monoclinic CrWO₄ in P2₁/c, no. 14 / HSE06 / calculated electronic band gap: 0.00 eV
Ag3Cd2RuO6 in C2/m / HSE06 / calculated electronic band gap: 1.67 eV
PbZnSeTe in R3m / HSE06 / calculated electronic band gap: 1.25 eV
trigonal HfZr₃Bi₂Sb₂ in P3m1, no. 156 / r2SCAN+rVV10 / calculated electronic band gap: 0.00 eV